Calculated properties

formula & symmetry & theory & result \\
\hline
TbNi2P2 & #139 & r²SCAN & conventional cell volume 139.4 Å³; number of atoms in the cell 10 \\
CaNd2Ga2O7 & #9 & r²SCAN & conventional cell volume 584.6 Å³; number of atoms in the cell 48 \\
O3-NaCoO2 & - & r²SCAN & unit cell volume (hexagonal axes, Z = 3) 111.4 Å³ \\
Zn3CdSn2O8 & #6 & GGA-PBEsol & conventional cell volume 168.0 Å³; number of formula units Z 1; volume per atom 12.00 Å³ \\
LuSiF7 & #4 & r²SCAN & cell volume (18 atoms) 215.6 Å³ \\
LaRhNiAl2 & P4/nmm & r²SCAN & volume of the conventional unit cell (Z = 2) 181.6 Å³ \\
HfVSi & #69 & r²SCAN & volume of the unit cell (24 atoms) 380.4 Å³ \\
TiPtSi & #216 & GGA-PBE & volume of the conventional unit cell 204.9 Å³; number of atoms in the cell 12 \\
La2Ag2SiAl & #156 & GGA-PBEsol & unit cell volume 141.5 Å³; number of atoms in the cell 6 \\
AlB3As4 & #44 & PBE+D3(BJ) & volume of the conventional unit cell (Z = 2) 308.2 Å³; volume per atom 19.26 Å³ \\
BaSrP2O7 & #36 & r²SCAN+rVV10 & volume of the conventional unit cell 637.6 Å³; number of atoms in the cell 44 \\
Rb2PdAsP & #11 & rev-vdW-DF2 & unit-cell volume (Z = 2) 296.0 Å³ \\
TaVC & P3m1 & r²SCAN & unit cell volume (3 atoms) 37.08 Å³ \\
WSTe & #187 & r²SCAN+rVV10 & unit-cell volume 129.6 Å³; number of formula units Z 2 \\
ordered Ta0.625Nb0.375C & #166 & GGA-PBEsol & cell volume V (hexagonal axes, 48 atoms) 526.6 Å³ \\
UNi3 & #115 & r²SCAN & volume of the conventional unit cell 164.9 Å³; number of formula units Z 3 \\